{"formula": "ZrZn4", "sg": "Fm-3m", "xc": "revTPSS", "volume of the conventional unit cell [Å³]": 1819, "number of atoms in the cell": 120}
{"formula": "Sc8PtGa2", "sg": "C2/m, #12", "xc": "DFT-r2SCAN", "unit cell volume [Å³]": 474.8, "number of formula units Z": 2, "volume per atom [Å³]": 21.58}
{"formula": "L12 Fe3Pd", "sg": "Pm-3m, #221", "xc": "revPBE", "conventional cell volume [Å³]": 53.01, "number of formula units Z": 1}
{"formula": "RbK3ZnSb2", "sg": "P6_3/mmc, #194", "xc": "r²SCAN+rVV10", "unit cell volume [Å³]": 548.9, "number of formula units Z": 2}
{"formula": "Zn5HgS6", "sg": "Pm", "xc": "DFT-PBEsol", "cell volume (12 atoms) [Å³]": 242.1, "volume per atom [Å³]": 20.17}
{"formula": "Gd3NCl6", "sg": "C2/m, #12", "xc": "r²SCAN+rVV10", "unit-cell volume [Å³]": 952.8, "number of atoms in the cell": 40, "volume per atom [Å³]": 23.82}
{"formula": "Ti4Al2CN", "sg": "P-3m1, #164", "xc": "DFT (LDA)", "unit-cell volume [Å³]": 103.4, "number of formula units Z": 1, "volume per atom [Å³]": 12.93}
{"formula": "Co3Ru4", "sg": "R-3m, #166", "xc": "DFT-r2SCAN", "volume of the unit cell (hexagonal axes) [Å³]": 262.9, "number of atoms in the cell": 21}
{"formula": "LaNi3", "sg": "R-3m, #166", "xc": "DFT-r2SCAN", "volume of the conventional unit cell (hexagonal axes) [Å³]": 540.7, "number of formula units Z": 9}
{"formula": "pyrite-type PdS2", "sg": "Pa-3", "xc": "DFT-PBEsol", "cell volume (12 atoms) [Å³]": 200.3}
{"formula": "K5AgTe3", "sg": "P-62m, #189", "xc": "DFT-r2SCAN", "unit-cell volume [Å³]": 395.0, "number of atoms in the cell": 9}
{"formula": "GeSSe", "sg": "P2_1/m, #11", "xc": "PBE+D3(BJ)", "volume of the unit cell [Å³]": 251.1, "number of formula units Z": 4}
{"formula": "CrVI6", "sg": "Fdd2", "xc": "r²SCAN+rVV10", "unit-cell volume (Z = 8) [Å³]": 2204}
{"formula": "Pb2TiO5", "sg": "Immm, #71", "xc": "r²SCAN+rVV10", "volume of the conventional unit cell [Å³]": 204.8, "number of atoms in the cell": 16, "volume per atom [Å³]": 12.80}
{"formula": "BaAl2Si2", "sg": "I4/mmm", "xc": "DFT-r2SCAN", "cell volume V (10 atoms) [Å³]": 231.0}
{"formula": "Au6BBi2", "sg": "Fm-3m, #225", "xc": "PET-OMat-S (machine-learned potential)", "unit cell volume (36 atoms) [Å³]": 699.7}
{"formula": "Ba3CaRh2O9", "sg": "P-3m1, #164", "xc": "DFT-r2SCAN", "volume of the unit cell (15 atoms) [Å³]": 208.7}
{"formula": "Li2LaBiI6", "sg": "P21/m", "xc": "DFT-r2SCAN", "unit cell volume [Å³]": 791.2, "number of formula units Z": 2}
{"formula": "CaLa2Mn6Rh7O24", "sg": "R-3", "xc": "DFT-HSE06", "unit cell volume (hexagonal axes) [Å³]": 1290, "number of formula units Z": 3}
{"formula": "Na2BiSnBr8", "sg": "P2/m, #10", "xc": "r²SCAN+rVV10", "volume of the conventional unit cell (Z = 1) [Å³]": 380.3}
{"formula": "ZnSb2", "sg": "Pa-3, #205", "xc": "DFT-PBE", "volume of the unit cell (12 atoms) [Å³]": 309.2}
{"formula": "K2FeVF6", "sg": "I4/mmm", "xc": "r²SCAN+U", "unit-cell volume (Z = 2) [Å³]": 281.8, "volume per atom [Å³]": 14.09}
{"formula": "LaAlSeS", "sg": "Pm, #6", "xc": "TPSS", "unit-cell volume (Z = 2) [Å³]": 184.3}
{"formula": "AgI", "sg": "Cm, #8", "xc": "HSEsol", "unit-cell volume (Z = 12) [Å³]": 801.4}